{"formula": "Hf₄RuAl", "sg": "I422, no. 97", "xc": "PET-OMat-S (machine-learned potential)", "unit cell volume [Å³]": 236.9, "number of atoms in the cell": 12}
{"formula": "VO₂(R)", "xc": "SCAN+rVV10", "unit cell volume (6 atoms) [Å³]": 58.14}
{"formula": "BiUSe", "sg": "P4/nmm, no. 129", "xc": "r2SCAN", "unit cell volume [Å³]": 169.2, "number of atoms in the cell": 6}
{"formula": "1T-HfS₂", "sg": "P-3m1, no. 164", "xc": "rev-vdW-DF2", "unit cell volume [Å³]": 66.44, "number of formula units Z": 1}